Computed values

[r²SCAN with HSE06 band edges] alpha-B₆O, fluorine-on-oxygen substitution (F_{O}): luminescence band width at room temperature for capture of a hole by the defect with charge 0 = 0.29 eV
[r²SCAN with HSE06 band edges] Ag₂Mo₂O₇ (space group P-1, no. 2), chlorine-on-oxygen substitution (Cl_{O}), on the 2i (0.17, 0.05, 0.67) site: luminescence band width at room temperature for capture of a hole by the defect with charge 0 = 0.53 eV
[r²SCAN with HSE06 band edges] α-Y₂TiO₅, nitrogen-on-oxygen substitution (N_{O}), on the 4c site with fractional coordinates (0.27, 0.25, 0.38) (remark: further charges may be stable): luminescence band width at room temperature for capture of an electron by the defect with charge 0 = 0.73 eV
[r²SCAN+rVV10 with HSE06 band edges] Ba₃InSe₄Br (space group I4/mcm, no. 140), nitrogen-on-selenium substitution (N_{Se}): luminescence band width at room temperature for capture of an electron by the defect with charge 0 = 0.46 eV
[r²SCAN with HSE06 band edges] SrMg₂S₃ (space group P-3m1, no. 164), magnesium on the strontium site (Mg_{Sr}): luminescence band width at room temperature for capture of an electron by the defect with charge +1 = 0.59 eV
[r²SCAN+rVV10 with HSE06 band edges] beta-GeSe₂ (space group P2₁/c, no. 14), bromine-on-selenium substitution (Br_{Se}), crystallographic site 4e, x/a = 0.23, y/b = 0.12, z/c = 0.9: luminescence band width at room temperature for capture of a hole by the defect with charge 0 = 0.48 eV
[r²SCAN with HSE06 band edges] PtSi₃P₂ (space group P1, no. 1), oxygen-on-phosphorus substitution (O_{P}), position 1a, x/a = 0.94, y/b = 0.56, z/c = 0.6: luminescence band width at room temperature for capture of a hole by the defect with charge 0 = 0.26 eV
[r²SCAN with HSE06 band edges] ErMoO₄Cl (space group C2/m, no. 12), oxygen vacancy (V_{O}), on the 4i (0.46, 0, 0.2) site (remark: further charges may be stable): luminescence band width at room temperature for capture of a hole by the defect with charge +1 = 0.72 eV
[r²SCAN+rVV10 with HSE06 band edges] Sr₂MgBiSb (space group Cmc2₁, no. 36), oxygen-on-bismuth substitution (O_{Bi}): luminescence band width at room temperature for capture of a hole by the defect with charge 0 = 0.33 eV
[r²SCAN with HSE06 band edges] MgTi₂O₂(PO₄)₂ (space group P2₁/c, no. 14), titanium on the magnesium site (Ti_{Mg}) (remark: further charges may be stable): luminescence band width at room temperature for capture of a hole by the defect with charge +1 = 0.70 eV
[r²SCAN with HSE06 band edges] SrGaAlS₄ (space group P4/nbm, no. 125), hydrogen at an interstitial site (Hᵢ): luminescence band width at room temperature for capture of a hole by the defect with charge -1 = 0.58 eV
[r²SCAN with HSE06 band edges] Zn2SiO4-III (space group Pnma), Eu on Zn's site: luminescence band width at room temperature for capture of a hole by the defect with charge 0 = 0.53 eV
[r²SCAN+rVV10 with HSE06 band edges] Ag2Ga2SeTe3 (space group No. 5), Ag-site Tb (remark: further charges may be stable): luminescence band width at room temperature for capture of a hole by the defect with charge 0 = 0.25 eV
[r²SCAN with HSE06 band edges] Ca₂ZrO₄ (space group Pbam, no. 55), zirconium on the calcium site (Zr_{Ca}) (remark: further charges may be stable): luminescence band width at room temperature for capture of a hole by the defect with charge +1 = 0.65 eV
[r²SCAN+rVV10 with HSE06 band edges] ordered Mg₀.₇₅Cd₀.₂₅Te (space group P-4m2, no. 115), cobalt-on-magnesium substitution (Co_{Mg}), 2f site at (0.5, 0.5, 0.25): luminescence band width at room temperature for capture of a hole by the defect with charge -1 = 0.24 eV
[r²SCAN with HSE06 band edges] AlV₃O₉ (space group C2/c, no. 15), silicon-on-aluminum substitution (Si_{Al}) (remark: further charges may be stable): luminescence band width at room temperature for capture of a hole by the defect with charge 0 = 0.54 eV
[r²SCAN with HSE06 band edges] triclinic CaGe₂O₅, nitrogen-on-oxygen substitution (N_{O}), on the 2i (0.38, 0.23, 0.07) site: luminescence band width at room temperature for capture of an electron by the defect with charge 0 = 0.71 eV
[r²SCAN with HSE06 band edges] SrZn2(AsO4)2 (space group P21/c), Mn on Zn's site, site 4e at 0.43 0.07 0.72 (remark: further charges may be stable): luminescence band width at room temperature for capture of an electron by the defect with charge +2 = 0.79 eV
[r²SCAN with HSE06 band edges] orthorhombic LaGaO₃, nitrogen-on-oxygen substitution (N_{O}), Wyckoff 8d, x = 0.23, y = 0.54, z = 0.73: luminescence band width at room temperature for capture of an electron by the defect with charge 0 = 0.60 eV
[r²SCAN with HSE06 band edges] ScWN3 (space group P21/m), O on N's site, site 2e at 0.21 0.25 0.61: luminescence band width at room temperature for capture of a hole by the defect with charge 0 = 0.42 eV
[r²SCAN with HSE06 band edges] ScAlN2 (space group Pmc21), Sc vacancy: luminescence band width at room temperature for capture of an electron by the defect with charge -2 = 0.46 eV
[r²SCAN with HSE06 band edges] CaMgP₂O₇ (space group P-1, no. 2), lithium-on-magnesium substitution (Li_{Mg}) (remark: further charges may be stable): luminescence band width at room temperature for capture of an electron by the defect with charge 0 = 0.88 eV
[r²SCAN+rVV10 with HSE06 band edges] Ga₂TeS₂ (space group I4₁md, no. 109), nitrogen-on-sulfur substitution (N_{S}) (remark: further charges may be stable): luminescence band width at room temperature for capture of an electron by the defect with charge 0 = 0.42 eV
[hybrid DFT (HSE06)] diamond (C), substitutional bromine (Br_{C}): luminescence band width at room temperature for capture of a hole by the defect with charge 0 = 0.54 eV
[r²SCAN+rVV10 with HSE06 band edges] InGa₂Te₃ (space group C2/m, no. 12), oxygen-on-tellurium substitution (O_{Te}), on the 4i (0.47, 0, 0.68) site (remark: further charges may be stable): luminescence band width at room temperature for capture of a hole by the defect with charge -2 = 0.29 eV
[r²SCAN with HSE06 band edges] ZnInGaO₄ (space group R3m, no. 160), beryllium-on-indium substitution (Be_{In}) (remark: further charges may be stable): luminescence band width at room temperature for capture of an electron by the defect with charge 0 = 0.61 eV
[r²SCAN with HSE06 band edges] Mg2Zn3SeS4 (space group I-4m2), Li on Mg's site (remark: further charges may be stable): luminescence band width at room temperature for capture of an electron by the defect with charge 0 = 0.43 eV
[r²SCAN with HSE06 band edges] Ba3SiO5 (space group I4/mcm), O vacancy, site 4c at 0 0 0 (remark: further charges may be stable): luminescence band width at room temperature for capture of a hole by the defect with charge +1 = 0.52 eV
[r²SCAN with HSE06 band edges] Mg₃BiN (space group Pm-3m, no. 221), bismuth vacancy (V_{Bi}): luminescence band width at room temperature for capture of an electron by the defect with charge +2 = 0.29 eV
[r²SCAN with HSE06 band edges] Ag₂Al₂SeS₃ (space group C2, no. 5), vanadium-on-aluminum substitution: luminescence band width at room temperature for capture of an electron by the defect with charge +1 = 0.28 eV
[r²SCAN+rVV10 with HSE06 band edges] Pb₂Ti₃O₈ (space group C2/m, no. 12), titanium vacancy (V_{Ti}), 4h site at (0, 0.26, 0.5) (remark: further charges may be stable): luminescence band width at room temperature for capture of an electron by the defect with charge -2 = 0.65 eV
[r²SCAN with HSE06 band edges] ScTiSbO₆ (space group P-31c, no. 163), tungsten-on-antimony substitution (W_{Sb}): luminescence band width at room temperature for capture of a hole by the defect with charge 0 = 0.69 eV